Calculated properties

r²SCAN run on W8Fe [No. 139] finished: mean Bader charge on tungsten atoms = 0.00 e, mean Bader charge on iron atoms = 0.01 e
r2SCAN+rVV10 run on KIrCl4 [No. 15] finished: mean Bader charge on potassium atoms = 0.88 e, mean Bader charge on iridium atoms = 1.05 e, mean Bader charge on chlorine atoms = -0.48 e
r2SCAN+rVV10 run on Ba2TeCl2 [P-3m1] finished: mean Bader charge on barium atoms = 1.53 e, mean Bader charge on tellurium atoms = -1.40 e, mean Bader charge on chlorine atoms = -0.83 e
r²SCAN run on PdBi [No. 14] finished: mean Bader charge on palladium atoms = -0.41 e, mean Bader charge on bismuth atoms = 0.41 e
r²SCAN run on SrAg2P2 [No. 139] finished: mean Bader charge on strontium atoms = 1.46 e, mean Bader charge on silver atoms = 0.04 e, mean Bader charge on phosphorus atoms = -0.77 e
r²SCAN run on TmRe2 [No. 194] finished: mean Bader charge on thulium atoms = 1.54 e, mean Bader charge on rhenium atoms = -0.77 e
r²SCAN run on Mn2Pd3Ge [No. 12] finished: mean Bader charge on manganese atoms = 0.86 e, mean Bader charge on palladium atoms = -0.61 e, mean Bader charge on germanium atoms = 0.12 e
r²SCAN run on Sc3Hf2TaN6 [No. 12] finished: mean Bader charge on scandium atoms = 1.77 e, mean Bader charge on hafnium atoms = 2.15 e, mean Bader charge on tantalum atoms = 2.04 e, mean Bader charge on nitrogen atoms = -1.94 e
r²SCAN run on EuHgSn [No. 186] finished: mean Bader charge on europium atoms = 1.29 e, mean Bader charge on mercury atoms = -0.79 e, mean Bader charge on tin atoms = -0.50 e
r²SCAN run on LuPb2 [I4/mmm] finished: mean Bader charge on lutetium atoms = 1.39 e, mean Bader charge on lead atoms = -0.70 e
r²SCAN run on Ag15Al4Sn [No. 123] finished: mean Bader charge on silver atoms = -0.28 e, mean Bader charge on aluminum atoms = 1.00 e, mean Bader charge on tin atoms = 0.25 e
r²SCAN run on LaCoCuGe2 [No. 119] finished: mean Bader charge on lanthanum atoms = 1.51 e, mean Bader charge on cobalt atoms = -0.07 e, mean Bader charge on copper atoms = -0.19 e, mean Bader charge on germanium atoms = -0.62 e